At the r2SCAN level, MnO₃Ti-II shows a maximum altermagnetic splitting ΔE_max of 0.06 eV and an energy of the lowest non-altermagnetic order relative to the lowest altermagnetic order of 4.7 meV per magnetic atom.